Computed values

| formula | theory | remark | result |
|---|---|---|---|
| amorphous Sn40Zn36In24 oxide | r²SCAN+rVV10 | a learned potential made the glass; this method failed its lab check; its conductivities tend to be low | vibrational thermal conductivity at 600 K in the Allen–Feldman model 0.907 W/m-K |
| melt-quenched amorphous In2O3-Ga2O3-GeO2 (33.3 mol% GeO2 and 25 mol% Ga2O3, balance In2O3) | r²SCAN+rVV10 | a learned potential made the glass; this method failed its lab check; its conductivities tend to be low | vibrational thermal conductivity at 100 K in the Allen–Feldman model 0.431 W/m-K; vibrational thermal conductivity at 150 K in the Allen–Feldman model 0.563 W/m-K; vibrational thermal conductivity at 200 K in the Allen–Feldman model 0.652 W/m-K; vibrational thermal conductivity at 250 K in the Allen–Feldman model 0.713 W/m-K; vibrational thermal conductivity at 400 K in the Allen–Feldman model 0.808 W/m-K; vibrational thermal conductivity at 500 K in the Allen–Feldman model 0.837 W/m-K |
| amorphous Si67N17H16 at 2.361 g/cm³ | r²SCAN+rVV10 | a learned potential made the glass; this method failed its lab check; its conductivities tend to be low | vibrational thermal conductivity at 100 K in the Allen–Feldman model 0.394 W/m-K; vibrational thermal conductivity at 150 K in the Allen–Feldman model 0.531 W/m-K; vibrational thermal conductivity at 200 K in the Allen–Feldman model 0.613 W/m-K; vibrational thermal conductivity at 250 K in the Allen–Feldman model 0.664 W/m-K; vibrational thermal conductivity at 400 K in the Allen–Feldman model 0.737 W/m-K; vibrational thermal conductivity at 500 K in the Allen–Feldman model 0.757 W/m-K |
| melt-quenched amorphous TiO2-BaO (41 mol% BaO, balance TiO2) | r²SCAN+rVV10 | a learned potential made the glass; this method failed its lab check; its conductivities tend to be low | vibrational thermal conductivity at 600 K in the Allen–Feldman model 0.701 W/m-K |